First-principles data

Experiment gives AlSeBr (monoclinic, P21/m) a density of 2.98 g/cm³. When hexagonal AlSeBr (P63mc) is calculated with r2SCAN+rVV10, the calculated density is 3.79 g cm⁻³, the decomposition energy ΔE_d (compound minus competing phases) is -13 meV atom⁻¹ and the cohesive energy is 3.76 eV per atom.

When tetragonal La6Zr3O2 (I4/mmm) is calculated with DFT (r2SCAN), the calculated density is 6.022 g cm⁻³, the mean nearest-neighbour (NN) spacing is 2.670 Å, the cell length a is 4.993 Å, the lattice parameter c is 25.20 Å and the Zr-site bond distance averaged over the first neighbor shell is 3.409 Å.

When amorphous SiO2-K2O (molar ratio 97.4:2.6) is calculated with r2SCAN+rVV10 (remark: a learned potential made the glass), the mass density (ρ) is 2.210 g cm⁻³, the tensile modulus is 61.207 GPa, the mean cationic coordination number ⟨CN⟩ is 4.137, the average bond length is 1.727 Å and the formation energy per atom is -2.959 eV per atom.

We ran DFT (r2SCAN) on trigonal NiAl35As36 (P-3m1) and found that its calculated density is 4.74 g cm⁻³, its decomposition energy ΔE_d (compound minus competing phases) is 320 meV atom⁻¹, its cohesive energy is 3.54 eV per atom and its DOS at E_F is 0.11 per eV per atom.

When monoclinic NiPd2Sn4 (C2/m) is calculated with DFT (r2SCAN), the calculated density is 8.98 g cm⁻³, the decomposition energy ΔE_d (compound minus competing phases) is 16 meV atom⁻¹, the cohesive energy is 4.03 eV per atom and the DOS at E_F is 0.33 per eV per atom.

We ran r2SCAN+rVV10 on rhombohedral ZnInAsS (R3m) and found that its calculated density is 4.97 g cm⁻³, its decomposition energy ΔE_d (compound minus competing phases) is 114 meV atom⁻¹ and its cohesive energy is 3.17 eV per atom.

We ran DFT (r2SCAN) on LiThHg2 (Fm-3m) and found that its calculated density is 11.06 g cm⁻³, its decomposition energy ΔE_d (compound minus competing phases) is -10 meV atom⁻¹, its cohesive energy is 2.45 eV per atom and its DOS at E_F is 0.52 per eV per atom.

We ran hybrid DFT (HSE06) on orthorhombic CsKTlTaSe4 (I222) and found that its calculated density is 5.041 g cm⁻³, its mean nearest-neighbour (NN) spacing is 2.777 Å, its cell length a is 8.020 Å, its b-axis lattice constant is 8.147 Å, its lattice parameter c is 8.804 Å and its mean separation ⟨d⟩ between potassium and its 4 closest neighbors is 3.348 Å.

When cubic Sc3CdN (Pm-3m) is calculated with DFT (r2SCAN), the calculated density is 4.91 g cm⁻³, the decomposition energy ΔE_d (compound minus competing phases) is -99 meV atom⁻¹, the cohesive energy is 4.71 eV per atom and the DOS at E_F is 0.16 per eV per atom.

We ran DFT (r2SCAN) on InZr4S8 (R-3m) and found that its calculated density is 3.53 g cm⁻³, its decomposition energy ΔE_d (compound minus competing phases) is 3 meV atom⁻¹, its cohesive energy is 5.41 eV per atom and its DOS at E_F is 0.36 per eV per atom.

We ran r2SCAN+rVV10 on amorphous As31Ge30Se39 (remark: a learned potential made the glass) and found that its mass density (ρ) is 4.618 g cm⁻³, its tensile modulus is 26.509 GPa, its mean coordination number (MCN) is 2.897, its average bond length is 2.444 Å and its formation energy per atom is -0.056 eV per atom.

We ran DFT-PBEsol on monoclinic KNa8V3O3S9 (P21) and found that its calculated density is 2.29 g cm⁻³ and its decomposition energy ΔE_d (compound minus competing phases) is 7 meV atom⁻¹.

When YZr2Sn (Cmcm) is calculated with DFT (r2SCAN), the calculated density is 6.29 g cm⁻³, the decomposition energy ΔE_d (compound minus competing phases) is -12 meV atom⁻¹, the cohesive energy is 5.23 eV per atom and the DOS at E_F is 0.48 per eV per atom.

We ran r2SCAN+rVV10 on NbPtS3Se (P3m1) and found that its calculated density is 6.392 g cm⁻³, its mean nearest-neighbour (NN) spacing is 2.454 Å, its cell length a is 3.494 Å, its lattice parameter c is 11.38 Å and its average distance from the Nb site to its 6 nearest neighbors is 2.550 Å.

We ran DFT (r2SCAN) on orthorhombic Mg2Nb3W5 (Cmcm) and found that its calculated density is 11.58 g cm⁻³, its decomposition energy ΔE_d (compound minus competing phases) is 32 meV atom⁻¹, its cohesive energy is 6.27 eV per atom and its DOS at E_F is 0.43 per eV per atom.

We ran r2SCAN+rVV10 on amorphous Ta2O5-TeO2 (molar ratio 77:23) (remark: a learned potential made the glass) and found that its mass density (ρ) is 7.047 g cm⁻³, its tensile modulus is 77.039 GPa, its mean cationic coordination number ⟨CN⟩ is 5.380, its average bond length is 1.951 Å and its formation energy per atom is -2.805 eV per atom.

When monoclinic Y5CuS4 (C2/m) is calculated with hybrid DFT (HSE06), the calculated density is 4.93 g cm⁻³ and the decomposition energy ΔE_d (compound minus competing phases) is 18 meV atom⁻¹.

When amorphous Fe67Y21Co12 is calculated with DFT (r2SCAN) (remark: a learned potential made the glass), the mass density (ρ) is 6.566 g cm⁻³, the average bond length is 2.778 Å and the formation energy per atom is 0.0865 eV per atom.

When monoclinic LiAg2In3O6 (C2/m) is calculated with DFT (r2SCAN), the calculated density is 6.354 g cm⁻³, the mean nearest-neighbour (NN) spacing is 2.040 Å, the cell length a is 5.704 Å, the b-axis lattice constant is 9.882 Å, the lattice parameter c is 6.440 Å and the lattice parameter β (conventional cell) is 107.3 degrees.

We ran DFT (r2SCAN) on hexagonal ZrHf2B6 (P6/mmm) and found that its calculated density is 9.448 g cm⁻³, its mean nearest-neighbour (NN) spacing is 2.044 Å, its cell length a is 5.448 Å, its lattice parameter c is 3.508 Å and its average distance from the Zr site to its 12 nearest neighbors is 2.529 Å.

We ran DFT (r2SCAN) on cubic ErGa7 (Fm-3m) and found that its calculated density is 7.33 g cm⁻³ and its DOS at E_F is 0.477 per eV per atom.

When KLi2Cu3As2 (R-3m) is calculated with DFT (r2SCAN), the calculated density is 4.12 g cm⁻³, the decomposition energy ΔE_d (compound minus competing phases) is 38 meV atom⁻¹ and the cohesive energy is 3.10 eV per atom.

When Rb3Ag2GaS4 (Pna21) is calculated with r2SCAN+rVV10, the calculated density is 3.77 g cm⁻³, the decomposition energy ΔE_d (compound minus competing phases) is 29 meV atom⁻¹ and the cohesive energy is 3.37 eV per atom.

We ran r2SCAN+rVV10 on amorphous SnO2-ZnO-WO3 (molar ratio 45:40:15) (remark: a learned potential made the glass) and found that its mass density (ρ) is 6.47 g cm⁻³.